Simulation summary

Mn7S3Te4 (Imm2) was studied in MACE-MPA-0 (machine-learned potential) (remark: not the ground state), where its volume of the unit cell (Z = 2) equals 790.6 Å³. BaPd3Ag2 (P6/mmm) was studied in r²SCAN, where its volume of the unit cell (6 atoms) equals 122.7 Å³.